Calculated properties

Calculations on Mo₂Cu₃O₉ (space group P1̄) with r²SCAN yield a rms displacement at 298 K (O, a) of 0.126 Å, a rms displacement at 298 K (O, b) of 0.144 Å and a rms displacement at 298 K (O, c) of 0.126 Å.

Calculations on C₂₀H₂₄BrNO₃ (space group P1) with r2SCAN+rVV10 yield an electron density of states mass of 5.2 m_e, an effective density of conduction states at 300 K of 3e+20 per cm³, a distance to the next conduction band of 0.32 eV, a hole mass of 5.2 m_e, a hole density of states mass of 8.4 m_e and an effective density of valence states at 300 K of 6.1e+20 per cm³.

With r2SCAN+rVV10, we obtain for RhRb₂Cl₄F₂ (space group C2/m) a volume of 24.0 Å³ per atom.

With r2SCAN + spin-orbit coupling, we obtain for free carriers (electrons) in dolomite (CaMgC₂O₆) a highest power factor over relaxation time (300 K) of 7.5 ×10¹⁰ W/(m K² s), a highest power factor over relaxation time (600 K) of 21 ×10¹⁰ W/(m K² s) and a highest power factor over relaxation time (900 K) of 31 ×10¹⁰ W/(m K² s).

Calculations on AlSiO3 (space group P-31m) (at 300 K) with r²SCAN yield a frequency below which heat is carried (50%) of 114 cm-1 and a frequency below which heat is carried (90%) of 309 cm-1.

With r2SCAN with HSE06 band edges, we obtain for the point defect V(Pd) in AlPd₂Ti₂Sb (space group I4̄2d) (remark: further charges may be stable) a zero phonon line (electron capture at charge +1) of 0.66 eV, a relaxation energy (electron capture at charge +1) of 0.09 eV, an emission peak if radiative (electron capture at charge +1) of 0.58 eV and an emission width at 300 K (electron capture at charge +1) of 0.16 eV.

With r2SCAN-L, we obtain for Cu₂PtSc (space group P4/mmm) a volume of 14.9 Å³ per atom.

Calculations on ordered SnAs₀.₇₅P₀.₂₅ (space group P4/mmm) with r²SCAN yield a bulk modulus of 74 GPa.

With r²SCAN, we obtain for CuPtRh₂ (space group R3m) a states at Fermi level with spin-orbit coupling of 1.22 per eV per atom and a cohesive energy with spin-orbit coupling of 4.91 eV/atom.

With r²SCAN, we obtain for Mg2PdAu4Zn (space group P4/mmm) a mean interband ε2 from 800 to 2500 nm of 28.

Calculations on P-3m1 BaMg2P2(10-11) on P-4m2 CdZnTe2(100) [zincblende (110)] with r2SCAN+rVV10 with HSE06 band edges yield a valence offset (film less substrate) of -0.639 eV and a conduction offset (film less substrate) of -0.412 eV.

Calculations on holes in C4H5LiO2 (space group C2/c) with r2SCAN + spin-orbit coupling yield a highest power factor over relaxation time (300 K) of 6.3 ×10¹⁰ W/(m K² s).

Calculations on LaYTa2O8 (space group P2) with SevenNet-0+D3(BJ) (machine-learned potential) yield an energy of formation of -3.34 eV per atom.

With r2SCAN-L, we obtain for ScIn₂B₂N₅ (space group Cm) a calculated band gap of 1.45 eV.

With r²SCAN, we obtain for TlLi₂F₅ (space group Cmcm) an energy above hull of 82 meV/atom, a cohesive energy of 3.74 eV/atom, a density of 4.86 g/cm³ and a formation energy with spin-orbit coupling of -2.517 eV/atom.

With Boltzmann equation in PET-MAD, on a structure that the potential relaxed and DFT didn't, we obtain for TiBeCu₂Se₄ (space group P4̄2m) (temperature: 300) a mean lattice thermal conductivity at 300 K by the Boltzmann equation in a learned potential of 5.81 W/(m K), a lattice thermal conductivity in its best direction at 300 K by the Boltzmann equation in a learned potential of 6.87 W/(m K), a lattice thermal conductivity in its worst direction at 300 K by the Boltzmann equation in a learned potential of 5.28 W/(m K), a ratio of the best direction's lattice thermal conductivity to the worst's at 300 K by the Boltzmann equation in a learned potential of 1.30, a mean lattice thermal conductivity with one isotope of each element at 300 K by the Boltzmann equation in a learned potential of 5.95 W/(m K) and a mean width of the phonons, as a share of their frequency, at 300 K by the Boltzmann equation in a learned potential of 1.42 %.